Computed values

body-centered cubic V
functional: LDA
unit cell volume (2 atoms): 25.19 Å³